Simulation summary

BaCa4Zn2 in Cmmm by r2SCAN → number of electrons per f.u. not assigned to any atom 0.31
Ba2B12H12 in Fm-3 by r2SCAN → number of electrons per f.u. not assigned to any atom 0.02
Cs2BH4 in P2_1/m by r2SCAN+rVV10 → number of electrons per f.u. not assigned to any atom 0.26
Ba2Mg2Al15 in R-3m by r2SCAN → number of electrons per f.u. not assigned to any atom 0.04
La7SbP5 in Cmcm by r2SCAN+rVV10 → number of electrons per f.u. not assigned to any atom 0.05
Ba5GaSi2 in I4/mcm by r2SCAN → number of electrons per f.u. not assigned to any atom 0.03
Ca5Pd2Ag in I4/mcm by r2SCAN → number of electrons per f.u. not assigned to any atom 0.07
Rb5Au2I in I4/mcm by r2SCAN → number of electrons per f.u. not assigned to any atom 0.16